{"formula": "Sr3YMn2O8", "sg": "Amm2", "xc": "r²SCAN+U", "energy above hull [meV/atom]": 26, "states at Fermi level [per eV per atom]": 0.05, "unenhanced Sommerfeld coefficient [mJ/(mol K²)]": 1.7, "density [g/cm³]": 5.45}
{"formula": "LaAgZn3", "sg": "P63/mmc", "xc": "r2SCAN", "energy above hull [meV/atom]": 93, "cohesive energy [eV/atom]": 2.49, "states at Fermi level [per eV per atom]": 0.54, "unenhanced Sommerfeld coefficient [mJ/(mol K²)]": 6.40, "density [g/cm³]": 7.26}
{"formula": "SrCaAu", "sg": "Pnma", "xc": "r2SCAN", "energy above hull [meV/atom]": 8, "cohesive energy [eV/atom]": 3.05, "states at Fermi level [per eV per atom]": 0.73, "unenhanced Sommerfeld coefficient [mJ/(mol K²)]": 5.13, "density [g/cm³]": 5.70, "formation energy with spin-orbit coupling [eV/atom]": -0.630}
{"formula": "Ni3InSnS2", "sg": "R-3m", "xc": "r2SCAN", "energy above hull [meV/atom]": 0.0, "cohesive energy [eV/atom]": 4.09, "states at Fermi level [per eV per atom]": 0.43, "unenhanced Sommerfeld coefficient [mJ/(mol K²)]": 7.07, "density [g/cm³]": 7.01, "formation energy with spin-orbit coupling [eV/atom]": -0.446}
{"formula": "ordered PdSn0.5Ge0.5", "sg": "Pmc21", "xc": "r2SCAN", "energy above hull [meV/atom]": 31, "cohesive energy [eV/atom]": 4.26, "states at Fermi level [per eV per atom]": 0.27, "unenhanced Sommerfeld coefficient [mJ/(mol K²)]": 1.28, "density [g/cm³]": 9.37, "formation energy with spin-orbit coupling [eV/atom]": -0.425}
{"formula": "TaW2Mo", "sg": "F-43m", "xc": "r2SCAN", "energy above hull [meV/atom]": 11, "cohesive energy [eV/atom]": 7.50, "states at Fermi level [per eV per atom]": 0.44, "unenhanced Sommerfeld coefficient [mJ/(mol K²)]": 4.12, "density [g/cm³]": 16.48, "formation energy with spin-orbit coupling [eV/atom]": -0.112}
{"formula": "Rb2CuVBr6", "sg": "P-3m1", "xc": "r²SCAN+U+rVV10", "energy above hull [meV/atom]": 7, "states at Fermi level [per eV per atom]": 0.14, "unenhanced Sommerfeld coefficient [mJ/(mol K²)]": 3.4, "density [g/cm³]": 4.46}
{"formula": "Hf5CoRh4", "sg": "P4/mmm", "xc": "r2SCAN", "energy above hull [meV/atom]": 50, "cohesive energy [eV/atom]": 6.62, "states at Fermi level [per eV per atom]": 0.66, "unenhanced Sommerfeld coefficient [mJ/(mol K²)]": 15.5, "density [g/cm³]": 13.32, "formation energy with spin-orbit coupling [eV/atom]": -0.796}